Simulation summary

barium lutetium fluoride BaLuF5 (C2/c, no. 15) by r²SCAN -> total magnetic moment per formula unit 0.00 μB
tin vanadium oxide SnVO4 (P-1, no. 2) by r2SCAN+U (remark: the magnetic order is undecided) -> total spin moment 1.00 μB per formula unit
lead zirconium titanium oxide Pb3Zr2TiO9 (P3m1, no. 156) by r²SCAN -> total magnetic moment per formula unit 0.00 μB
Ca2Pt2Cu (Immm) by r²SCAN -> magnetic moment 0.00 μB/formula unit
Pd2OBr2 (I41/amd, no. 141) by HSE06+D3 -> total spin moment per formula unit 0.00 μB
Lu2Sc2NH4 (P-3m1) by GGA-PBE -> magnetic moment 0.00 μB per formula unit
sodium lithium iodide NaLi3I4 (P3m1, no. 156) by r2SCAN+rVV10 -> net magnetic moment 0.00 μB/formula unit
Ca2CoB2O6 (C2/m, no. 12) by r2SCAN+U -> magnetic moment per formula unit 0.00 μB